DFT results

Crystal	Space group	Case	Theory	Result
monoclinic MnNa2S4Sc	P2/m, no. 10	-	HSE06 hybrid DFT	theoretical spin-resolved band gap (one channel) 2.83 eV
rhombohedral AlPSi	R3m, no. 160	electron carriers	r2SCAN with spin–orbit coupling	maximum PF/τ at 300 K 28 ×10¹⁰ W/(m K² s); maximum PF/τ at 600 K 66 ×10¹⁰ W/(m K² s); maximum PF/τ at 900 K 99 ×10¹⁰ W/(m K² s)
AuCu3-type UGe3	Pm-3m	-	r2SCAN meta-GGA	unscreened free-electron (Drude) plasma energy 5.27 eV; lowest volume plasmon energy Ep 17.48 eV; plasmonic FOM (−Re ε/Im ε) at 633 nm 0.19; percentage of solar radiation absorbed by an opaque slab 33 %; fraction of daylight transmitted by a 10-nm-thick film 14 %; average interband dielectric loss factor ε″ over the 800–2500 nm band 47
rock-salt BaO	-	electron carriers	HSE06 with spin–orbit coupling	absolute Seebeck coefficient S(T = 900 K) at doping level N = 1e+18 cm⁻³ -655 μV/K; absolute Seebeck coefficient S(T = 900 K) at doping level N = 1e+19 cm⁻³ -457 μV/K; absolute Seebeck coefficient S(T = 900 K) at doping level N = 1e+20 cm⁻³ -263 μV/K; absolute Seebeck coefficient S(T = 900 K) at doping level N = 1e+21 cm⁻³ -98 μV/K
tetragonal Mg4O5V	I4/m, no. 87	-	HSE06 hybrid DFT	theoretical minimum direct band gap 3.24 eV
CdB5O7F3	Cmc21	-	r2SCAN meta-GGA	E_hull 0.0 meV/atom; cohesive energy Ec 6.01 eV/atom; calculated density 3.46 g/cm3
orthorhombic AsPdPt3	Cmcm, no. 63	-	r2SCAN meta-GGA	mean Pd Bader volume 15.4 Å3; mean Pt Bader volume 17.6 Å3; mean As Bader volume 12.6 Å3
orthorhombic GaPt2TiZn2	Pmc21, no. 26	-	r2SCAN meta-GGA	unsigned quadrupole coupling constant (QCC) of Ga 30.0 MHz; highest NQR transition frequency for Ga 15.0 MHz
tetragonal Br5Cs2FPa	I4mm, no. 107	-	r2SCAN+rVV10	electron band mass 9.10 m0
rhombohedral Fe3O8	R-3m, no. 166	-	HSE06 hybrid DFT	formation energy from the elements -0.8 eV/atom
orthorhombic GaOSc4Sn	Cmcm, no. 63	-	r2SCAN meta-GGA	free-carrier plasma frequency 1.48 eV; Fermi velocity vF (rms) 1.78 ×10⁵ m/s; ρ0λ product 49.3 ×10⁻¹⁶ Ω m²; min. plasma freq. 1.29 eV; maximum plasma frequency 1.58 eV; ρλ product along the best axis 41.3 ×10⁻¹⁶ Ω m²
tetragonal AgCaZn3	I4mm, no. 107	-	r2SCAN meta-GGA	volume-normalised absorption cross-section of a small spherical particle in water over 400–700 nm 22 μm²/μm³; volume-normalised absorption cross-section of a small spherical particle in water over 700–1350 nm 2.3 μm²/μm³